formula; symmetry; case; method; remark; surface energy [J/m²]
CuV2O6; P-1; (010) surface; DFT-r2SCAN; perhaps lowered by a distortion; 0.58
Li2SrBi2; P4/nmm; (110) surface; r2SCAN+rVV10; -; 0.69
Fe3As; P63/mmc; (0001) surface; DFT-r2SCAN; -; 1.34
MnP-type RhAs (011); -; -; r2SCAN+rVV10; -; 1.07
K2AuSb (100); Cmcm; -; r2SCAN+rVV10; -; 0.30
BaNiO2 (100); Cmcm; 8.4 Å slab; rigid-ion Morse (force field); -; 1.60
CuGe12Si16P3 (001); P1; -; DFT-r2SCAN; may be polar; 1.09
Ba5LaS6 (10-1); C2/m; outermost layer S, subsurface Ba5LaS4; r2SCAN+rVV10; -; 0.52
ordered RbCl0.8I0.2 (010); C2/m; 9.4 Å slab; DFT-r2SCAN; -; 0.23
Nd2NiIn; Cmcm; (101) surface, no spin; DFT-PBEsol; -; 0.98
(NO)(B2F7); P1; (110) surface plane; r2SCAN+rVV10; perhaps lowered by a distortion; 0.17
FeB-type MnB; Pnma; (110) surface; DFT-r2SCAN; -; 2.82